DFT results

ZnCuO2 [P4/mmm]
functional: SevenNet-l3i5 (machine-learned potential)
unit cell volume (4 atoms): 39.29 Å³